monoclinic ordered La3AsSe0.5S1.5 (C2/m, No. 12) was studied in r²SCAN+rVV10, where its D(E_F) equals 0.41 per eV per atom.